First-principles data

With DFT-r2SCAN, we obtain for hexagonal BaTaO<sub>3</sub> (P6<sub>3</sub>/mmc, no. 194) a ΔH<sub>f</sub> of -3.13 eV per atom. With r2SCAN with HSE06 band edges, we obtain for the point defect K<sub>Ba</sub> in monoclinic Ba<sub>2</sub>CaUO<sub>6</sub> (C2/m, no. 12) (in the growth limit that most favours this defect) (remark: further charges may be stable) an E<sub>form</sub> at the VBM (q = +1) of 1.36 eV and an E<sub>form</sub> at the VBM (q = -1) of 2.08 eV. With r2SCAN+rVV10, we obtain for an electron trapped by its own lattice distortion in monoclinic BaSb<sub>2</sub>Se<sub>4</sub> (P2<sub>1</sub>/c, no. 14) (remark: the carrier may be free) a polaron self-trapping energy of 0.09 eV, a level depth from the CBM (E<sub>CBM</sub> − E) of 0.52 eV and a lattice distortion energy of 0.43 eV. With r2SCAN+U, we obtain for monoclinic NaVF<sub>4</sub> (P2<sub>1</sub>/c, no. 14) a mean atomic spin moment of vanadium including its induced spin density of 2 μ_B.